DFT results

Gd4MnFeCl2 (space group P3m1) by DFT-PBE => magnetic moment per formula unit 1.50 μB
Cs4TiVF10 (space group C2/m) by DFT-HSE06 (remark: another spin order may be lower) => total spin moment 3.00 μB per formula unit
Fe8Rh3Pd2Ni3 (space group Amm2) by DFT-r2SCAN (remark: doubtful: it relaxed to a cell whose proportions differ from the given one's by over 8%; another spin order may be lower) => magnetic moment per formula unit 30.7 μB
perovskite LaLuO3 by DFT-r2SCAN => total magnetic moment per formula unit 0.00 μB